compound; space group; case; functional; result
BiGaSeO₆; P-31c, #163; at 600 kelvin; r2SCAN; "cubic forces at classical thermal displacements percent of harmonic 17; four phonon percent of heat carrying phonons scattering 12; tunnelling percent of conductivity 23"
CuAu-I ordered InGaAs₂; P-4m2, #115; tin substituting for indium paired with an arsenic monovacancy, ordered arrangement of the alloy atoms; HSE06; "binding energy (positive if they attract) (Sn_In(+1) + v_As(+1) → Sn_In–v_As(+2)) -0.04 eV; binding energy (positive if they attract) (Sn_In(+1) + v_As(+1) + 2 e⁻ → Sn_In–v_As(0)) 0.11 eV"